According to r2SCAN meta-GGA, cubic BaSnO3 [Pm-3m] has a cell volume V (Z = 1) of 70.50 Å³ and a volume per atom of 14.10 Å³.

At the MS0 level, GaHg2AgSe2S2 [Cm, No. 8] shows a cell volume V (16 atoms) of 407.5 Å³.

At the WC level, InPdRuCa [F-43m, No. 216] shows a cell volume V (Z = 4) of 287.2 Å³.

According to DFT (PBEsol), CrCs4Se3S [Cm, No. 8] has a cell volume V (18 atoms) of 685.5 Å³.

According to PET-MAD-S 1.6 (machine-learned potential), Cu2In2STeSe2 [C2] has a cell volume V (16 atoms) of 399.5 Å³ and a volume per atom of 24.97 Å³.

According to DFT (PBEsol), Ti10B5CSi4 [Pm] has a cell volume V of 259.0 Å³ and a number of formula units Z of 1.

According to PET-MAD-S 1.6 (machine-learned potential), InGa3As3Sb [Cm, No. 8] has a cell volume V of 411.5 Å³ and a number of atoms in the cell of 16.

At the revPBE level, SnIn [Pm-3m, No. 221] shows a cell volume V of 57.17 Å³ and a number of formula units Z of 1.